tetragonal intermetallic HfIrRhIn (space group I-4m2) by GGA-PBEsol (remark: doubtful) => unscreened plasma energy in the basal plane 1.918 eV